| formula | space group | functional | result |
|---|---|---|---|
| NdMg2Ni9 | R-3m | r²SCAN | formation energy relative to the convex hull 2 meV per atom; DOS at the Fermi level 0.67 per eV per atom; γ$_{bare}$ 19.0 mJ/(mol K²); density 7.52 g/cm3; total moment (4f moments not included) 3.24 μB per formula unit |
| MgPZr | P4/nmm, tetragonal | r²SCAN | formation energy relative to the convex hull 219 meV per atom; cohesive energy E$_c$ 4.41 eV/atom; DOS at the Fermi level 0.17 per eV per atom; γ$_{bare}$ 1.20 mJ/(mol K²); density 4.25 g/cm3 |